First-principles data

- ordered W0.75Mo0.25N [No. 25]: PET-OMAD-S (machine-learned potential) energy relative to the Imm2 ordering 0.459 meV atom⁻¹